Computed values

We ran MACE-MPA-0 (machine-learned potential) on Co2GaAl in P4/mmm and found that its unit-cell volume (4 atoms) is 47.04 Å³.

When Sr2Zn2In in C2/c is calculated with r2SCAN, the unit cell volume is 551.0 Å³ and the number of atoms in the cell is 20.